Calculated properties

| Formula | Symmetry | Functional | Result |
|---|---|---|---|
| hexagonal In1 La1 Zn1 | P63/mmc, hexagonal | r2SCAN | E_above_hull 96 meV/atom; cohesive energy Ec 3.10 eV/atom; DOS at the Fermi level 0.27 per eV per atom; γ_band 1.92 mJ/(mol K²); volumetric mass density 6.99 g cm⁻³ |
| Ag6InBr12 | R-3 | r2SCAN+rVV10 | E_above_hull 42 meV/atom; cohesive energy Ec 2.54 eV/atom; DOS at the Fermi level 0.31 per eV per atom; γ_band 13.9 mJ/(mol K²); volumetric mass density 5.46 g cm⁻³ |
| tetragonal Au4 Ga3 La2 Zn1 | P-4m2, tetragonal | r2SCAN | E_above_hull 0.0 meV/atom; cohesive energy Ec 3.88 eV/atom; DOS at the Fermi level 0.53 per eV per atom; γ_band 12.5 mJ/(mol K²); volumetric mass density 10.71 g cm⁻³; heat of formation with spin-orbit effects included -0.754 eV/atom |
| hexagonal Ni6 Pt1 Sb1 | P-6m2, hexagonal | r2SCAN | E_above_hull 63 meV/atom; cohesive energy Ec 4.58 eV/atom; DOS at the Fermi level 1.36 per eV per atom; γ_band 25.60 mJ/(mol K²); volumetric mass density 11.38 g cm⁻³; heat of formation with spin-orbit effects included -0.056 eV/atom |
| tetragonal Ca1 Mn1 Rh1 | P4/nmm, tetragonal | r2SCAN | E_above_hull 19 meV/atom; cohesive energy Ec 3.94 eV/atom; DOS at the Fermi level 0.36 per eV per atom; γ_band 2.55 mJ/(mol K²); volumetric mass density 5.34 g cm⁻³ |
| tetragonal Rh4 Sb1 | I4/m, tetragonal | r2SCAN | E_above_hull 60 meV/atom; cohesive energy Ec 5.03 eV/atom; DOS at the Fermi level 1.17 per eV per atom; γ_band 13.85 mJ/(mol K²); volumetric mass density 11.94 g cm⁻³; heat of formation with spin-orbit effects included -0.161 eV/atom |
| NbS | P-6m2 | r2SCAN | E_above_hull 83 meV/atom; cohesive energy Ec 5.76 eV/atom; DOS at the Fermi level 0.63 per eV per atom; γ_band 2.98 mJ/(mol K²); volumetric mass density 6.64 g cm⁻³ |
| orthorhombic Sn2 Ti8 V1 | Immm, orthorhombic | r2SCAN | E_above_hull 68 meV/atom; cohesive energy Ec 4.61 eV/atom; DOS at the Fermi level 0.70 per eV per atom; γ_band 18.3 mJ/(mol K²); volumetric mass density 5.69 g cm⁻³; heat of formation with spin-orbit effects included -0.184 eV/atom |
| monoclinic Ni6 Rh1 Zr2 | C2/m, monoclinic | r2SCAN | E_above_hull 39 meV/atom; cohesive energy Ec 5.38 eV/atom; DOS at the Fermi level 0.91 per eV per atom; γ_band 19.17 mJ/(mol K²); volumetric mass density 8.92 g cm⁻³ |
| orthorhombic Ba1 F1 P1 | Cmcm, orthorhombic | r2SCAN | E_above_hull 25 meV/atom; cohesive energy Ec 4.67 eV/atom; DOS at the Fermi level 0.20 per eV per atom; γ_band 1.38 mJ/(mol K²); volumetric mass density 4.62 g cm⁻³ |
| tetragonal Hf4 Ni1 Rh1 | I422, tetragonal | r2SCAN | E_above_hull 35 meV/atom; cohesive energy Ec 6.38 eV/atom; DOS at the Fermi level 1.32 per eV per atom; γ_band 18.66 mJ/(mol K²); volumetric mass density 13.11 g cm⁻³; heat of formation with spin-orbit effects included -0.460 eV/atom |
| YSb2 | C2/m | r2SCAN+rVV10 | E_above_hull 48 meV/atom; cohesive energy Ec 4.20 eV/atom; DOS at the Fermi level 0.27 per eV per atom; γ_band 1.92 mJ/(mol K²); volumetric mass density 6.68 g cm⁻³; heat of formation with spin-orbit effects included -0.892 eV/atom |